Calculated properties

## Cu2PtTi in P4/mmm, tetragonal
BLYP results
conventional cell volume: 59.54 Å³
number of atoms in the cell: 4
volume per atom: 14.89 Å³

## C3Si5 in R3m, rhombohedral
GFN1-xTB (tight binding) results
conventional cell volume (hexagonal axes): 327.3 Å³
number of formula units Z: 3

## Al4PSb3 in P-43m, cubic
WC results
conventional cell volume: 217.3 Å³
number of formula units Z: 1

## RbKBr2 in R-3m
DFT-PBEsol results
conventional cell volume (hexagonal axes, 12 atoms): 451.9 Å³

## Hf2GeO6 in C2/c
DFT-PBE results
conventional cell volume (Z = 4): 403.9 Å³
volume per atom: 11.22 Å³

## ScHS2 in Cmc21
r²SCAN+rVV10 results
conventional cell volume (16 atoms): 315.4 Å³

## fcc Al
DFT-PBEsol results
conventional cell volume (4 atoms): 64.69 Å³
volume per atom: 16.17 Å³

## Pd3TiZn2 in P4/mmm, tetragonal
DFT-r2SCAN results
conventional cell volume (Z = 1): 86.52 Å³